Computed values

Crystal  Symmetry  System  Functional  Result
NaNbS2  P63/mmc  at 600 K  r²SCAN  a-axis lattice thermal conductivity 8.5 W/m·K; LTC along the b-axis 8.5 W/m·K; lattice thermal conductivity along the c axis 2.2 W/m·K
Zr3Cu4Zn4  C2/m  -  r²SCAN  Fermi-level density of states 0.66 per eV per atom
Tm2Ni12P7  P-6  Ni/Tm site exchange, charge: 0  r²SCAN  defect formation energy E_form of a closely spaced antisite pair 2.77 eV
ScTa3Mn8  Cm  -  r²SCAN  μ_0M_s 0.36 T; Fermi-level spin polarization 36 %
Zr3Co2Ru  P4/mmm  -  r²SCAN  net magnetization 0.3 μ_B/atom
C16H11N2OP  P-1  -  r²SCAN+rVV10  first-neighbor distance r(C–H) 1.08 Å; first-neighbor distance r(C–N) 1.33 Å; smallest carbon–carbon separation d_min 1.39 Å; first-neighbor distance r(P–O) 1.49 Å
ordered Sn0.5Ge0.5O2  I41md  -  r²SCAN  highest infrared-active longitudinal optical mode frequency 785 cm⁻¹
MgNi2O4  I41/a  -  r²SCAN  net magnetization 0.3 μ_B/atom